{"compound": "Y3Si2O8Cl", "space_group": "Pnma", "method": "HSE06", "computed minimum direct band gap [eV]": 6.48, "computed Eg (with SOC) [eV]": 6.32}
{"compound": "C5H6N4O", "space_group": "P21", "method": "HSE06", "computed minimum direct band gap [eV]": 3.26, "computed Eg (with SOC) [eV]": 3.17}
{"compound": "IrBr2Cl2", "space_group": "P2/m", "method": "HSE06", "computed minimum direct band gap [eV]": 0.39}
{"compound": "Cs3(B12Cl12)I", "space_group": "R-3m", "method": "r²SCAN", "computed minimum direct band gap [eV]": 2.70, "computed Eg (with SOC) [eV]": 2.47}
{"compound": "Rb2USb3O12", "space_group": "R-3m", "method": "HSE06", "computed minimum direct band gap [eV]": 0.20}
{"compound": "KTi2Si4O12", "space_group": "C2/m", "method": "r²SCAN", "computed minimum direct band gap [eV]": 0.71}
{"compound": "BaCo(PO4)2", "space_group": "C2/m", "method": "HSE06", "computed minimum direct band gap [eV]": 2.31}
{"compound": "SrCdPF", "space_group": "P4/nmm", "method": "HSE06", "computed minimum direct band gap [eV]": 2.08, "computed Eg (with SOC) [eV]": 2.06}
{"compound": "Tl3AuO6", "space_group": "P-1", "method": "HSE06", "computed minimum direct band gap [eV]": 0.83, "computed Eg (with SOC) [eV]": 0.51, "computed SOC-corrected minimum direct gap [eV]": 0.82}
{"compound": "La6WO12", "space_group": "R-3", "method": "HSE06", "computed minimum direct band gap [eV]": 4.63, "computed Eg (with SOC) [eV]": 4.49}
{"compound": "CuMgInF6", "space_group": "P42nm", "method": "HSE06", "computed minimum direct band gap [eV]": 1.74, "computed Eg (with SOC) [eV]": 1.60, "computed SOC-corrected minimum direct gap [eV]": 1.70}
{"compound": "Ba3LaRuIrO9", "space_group": "P63mc", "method": "HSE06", "computed minimum direct band gap [eV]": 1.40}
{"compound": "W2O2(PO4)(P2O7)", "space_group": "P21/c", "method": "HSE06", "computed minimum direct band gap [eV]": 1.18}
{"compound": "Fe4Al2O9", "space_group": "P-3c1", "method": "HSE06", "computed minimum direct band gap [eV]": 3.46, "density [g/cm³]": 4.89, "decomposition energy ΔEd (compound minus competing phases) [meV per atom]": 34}
{"compound": "AgSiF6", "space_group": "P-1", "method": "HSE06", "computed minimum direct band gap [eV]": 2.99}
{"compound": "LiIn2PS2", "space_group": "I-4m2", "method": "HSE06", "computed minimum direct band gap [eV]": 2.16}